- PuGe$_3$ (Pm-3m, cubic): r²SCAN Pu 6d electron count per atom (filled states) 2.8, mean energy of the filled plutonium 6d states measured from the Fermi level -4.50 eV, Pu 5f electron count per atom (filled states) 5.5, mean energy of the filled plutonium 5f states measured from the Fermi level -0.92 eV, Ge 4s electron count per atom (filled states) 1.3, mean energy of the filled germanium 4s states measured from the Fermi level -8.17 eV
- C$_4$H$_{10}$CaN$_8$O$_6$ (P-1, triclinic): r2SCAN+rVV10 C 2p electron count per atom (filled states) 2.1, carbon 2p band centre (filled states only, valence band top at zero) -6.24 eV, O 2p electron count per atom (filled states) 5.0, oxygen 2p band centre (filled states only, valence band top at zero) -4.21 eV, N 2p electron count per atom (filled states) 3.2, nitrogen 2p band centre (filled states only, valence band top at zero) -4.94 eV
- La$_4$AgAu$_3$ (Pmm2, orthorhombic): r²SCAN La 5d electron count per atom (filled states) 2.2, mean energy of the filled lanthanum 5d states measured from the Fermi level -2.04 eV, La 4f electron count per atom (filled states) 0.2, mean energy of the filled lanthanum 4f states measured from the Fermi level -2.06 eV, Ag 4d electron count per atom (filled states) 9.7, mean energy of the filled silver 4d states measured from the Fermi level -5.33 eV
- Co$_5$Pt$_4$ (I4/mmm, tetragonal): r²SCAN Co 3d electron count per atom (filled states) 7.6, mean energy of the filled cobalt 3d states measured from the Fermi level -2.89 eV, Pt 5d electron count per atom (filled states) 9.0, mean energy of the filled platinum 5d states measured from the Fermi level -3.69 eV
- Ti3TaSe8 (R-3m): r2SCAN+rVV10 Ti 3d electron count per atom (filled states) 2.7, mean energy of the filled titanium 3d states measured from the Fermi level -3.02 eV, Ta 5d electron count per atom (filled states) 3.7, Se 4p electron count per atom (filled states) 4.4, mean energy of the filled selenium 4p states measured from the Fermi level -3.22 eV
- TlNF (P2$_1$/c, monoclinic): r2SCAN+rVV10 F 2p electron count per atom (filled states) 5.6, fluorine 2p band centre (filled states only, valence band top at zero) -2.48 eV
- Ti$_3$RuCu$_2$ (P4/mmm, tetragonal): r²SCAN Ti 3d electron count per atom (filled states) 2.9, mean energy of the filled titanium 3d states measured from the Fermi level -2.05 eV, Ru 4d electron count per atom (filled states) 7.4, mean energy of the filled ruthenium 4d states measured from the Fermi level -3.06 eV, Cu 3d electron count per atom (filled states) 9.6, mean energy of the filled copper 3d states measured from the Fermi level -3.53 eV
- LaSnF7 (P21/c): r²SCAN La 5d electron count per atom (filled states) 0.8, lanthanum 5d band centre (filled states only, valence band top at zero) -1.93 eV, La 4f electron count per atom (filled states) 0.2, lanthanum 4f band centre (filled states only, valence band top at zero) -1.17 eV, Sn 5s electron count per atom (filled states) 0.5, tin 5s band centre (filled states only, valence band top at zero) -5.35 eV
- CoIr6B3 (P21/m): r²SCAN Co 3d electron count per atom (filled states) 7.6, mean energy of the filled cobalt 3d states measured from the Fermi level -2.67 eV, Ir 5d electron count per atom (filled states) 7.8, mean energy of the filled iridium 5d states measured from the Fermi level -3.98 eV, B 2p electron count per atom (filled states) 2.5, mean energy of the filled boron 2p states measured from the Fermi level -5.48 eV
- Ba$_4$Sb$_2$SiSe$_{11}$ (Cmc2$_1$, orthorhombic): r2SCAN+rVV10 Se 4p electron count per atom (filled states) 4.8, selenium 4p band centre (filled states only, valence band top at zero) -2.48 eV
- Hf$_5$CrSb$_2$ (I4/mcm, tetragonal): r²SCAN Sb 5p electron count per atom (filled states) 3.6, mean energy of the filled antimony 5p states measured from the Fermi level -3.95 eV
- LaMgZn$_5$ (Pnma, orthorhombic): r²SCAN La 5d electron count per atom (filled states) 3.3, mean energy of the filled lanthanum 5d states measured from the Fermi level -2.14 eV, La 4f electron count per atom (filled states) 0.2, mean energy of the filled lanthanum 4f states measured from the Fermi level -1.45 eV, Zn 3d electron count per atom (filled states) 10, mean energy of the filled zinc 3d states measured from the Fermi level -7.58 eV